Simulation summary

Compound & Space group & System & Functional & Remark & Result \\
\hline
rhombohedral ScSbTe$_3$ & R3m & temperature: 300 & HSE06+D3 & k-mesh untested & phonon thermal conductivity in the direction of highest conductivity at 300 K from HSE06 Boltzmann transport calculations 4.28 W/(m·K); Tr(κ$_L$)/3 of the isotope-pure crystal at 300 K from the phonon Boltzmann equation with HSE06 3.65 W/(m·K); phonon thermal conductivity along a at 300 K from the BTE with HSE06 force constants 4.28 W/(m·K); lattice thermal conductivity κ$_b$ at 300 K from HSE06 BTE calculations 4.28 W/(m·K); κ$_L$ along c at 300 K (HSE06, phonon BTE) 2.18 W/(m·K) \\
tetragonal GeO$_2$(100) covered by Ba$_3$MgNb$_2$O$_9$(01$\bar{1}$1) & - & - & r²SCAN+rVV10 with HSE06 band edges & - & valence band offset ΔE$_v$ (positive if lower in GeO$_2$) -0.25 eV; conduction band offset ΔE$_c$ (positive if lower in GeO$_2$) 0.26 eV \\
orthorhombic Mg$_6$Pd & Cmcm & - & r2SCAN meta-GGA & - & DOS(E$_F$) 0.35 per eV per atom \\
Suzuki phase Na$_6$MnCl$_8$ & - & - & HSE06 hybrid DFT & - & calculated band gap 5.44 eV \\
triclinic C$_6$H$_{11}$BrN$_2$O & P$\bar{1}$ & - & r²SCAN+SOC & - & valence-band spin-splitting energy 0.00 meV; k-linear spin-splitting coefficient of the valence band 0.00 eV Å; conduction-band spin splitting 0.00 meV; conduction-band spin-splitting coefficient α 0.00 eV Å \\
orthorhombic Tl$_2$TeO$_6$ & P2$_1$2$_1$2$_1$ & - & r²SCAN+rVV10 & - & theoretical density 8.73 g cm⁻³; energy above the convex hull of competing phases 9 meV per atom; energy of cohesion 3.71 eV/atom \\
half-Heusler YAuSn & - & - & r2SCAN meta-GGA & - & effective e$_{33}$ along the optimum direction 0.45 C m⁻²; max. longitudinal piezo coefficient d 4.6 pC/N; largest piezoelectric shear constant d 7.9 pC/N; abs(d$_h$) 0.0 pC/N; maximum longitudinal g coefficient 24.8 mV m/N; max. thickness-mode k² 0.7 % \\
La6Ir3Te & P21/m & - & r2SCAN meta-GGA & - & mean La Bader volume 26.0 Å3; mean Ir Bader volume 35.8 Å3; mean Te Bader volume 45.2 Å3 \\